Calculated properties

| crystal | symmetry | case | functional | work function [eV] |
|---|---|---|---|---|
| Sr2LaO3 | Immm | (130) surface | r²SCAN | 2.96 |